DFT results

VTaO₄ [No. 109] by Boltzmann equation in r²SCAN (remark: without scattering by spins) => ratio of κ_L in the most conductive direction to that in the least conductive at 300 K (Boltzmann transport, r²SCAN) 1.05, κ_lat along the lowest-conductivity axis (T = 300 K, BTE, r²SCAN) 10.62 W/mK, average lattice thermal conductivity at 300 K (r2SCAN) 10.95 W/mK
MnGeO₄ [No. 13] by Boltzmann equation in r²SCAN (remark: without scattering by spins) => ratio of κ_L in the most conductive direction to that in the least conductive at 300 K (Boltzmann transport, r²SCAN) 1.16, κ_lat along the lowest-conductivity axis (T = 300 K, BTE, r²SCAN) 27.97 W/mK, orientation-averaged phonon thermal conductivity at 300 K from r²SCAN Boltzmann transport calculations 29.67 W/mK